Simulation summary

When a rhombohedral Ba8Pt3P(0001) slab in R-3m (terminated by 4 Ba over Pt3P) is calculated with r²SCAN+rVV10, the E_vac − E_F is 2.72 eV.
We ran r²SCAN on cubic Sc3ZrN4 in Pm-3m and found that its resistivity ρ at 300 K is 11.7 micro-ohm cm.
We ran r²SCAN+U on the (11-1) surface of SrCrF6 in C2/m (ending in 2 F over SrCrF2, from the bulk band edges) and found that its conduction band minimum below the vacuum level is 7.41 eV.
When orthorhombic RbUSbO6 in Imma is calculated with r²SCAN + spin-orbit coupling, the spin-orbit-induced spin splitting in the valence band is 0.00 meV, the α (VB spin splitting) is 0.00 eV Å, the SOC-induced conduction-band spin splitting is 0.00 meV and the conduction band spin splitting parameter α_c is 0.00 eV Å.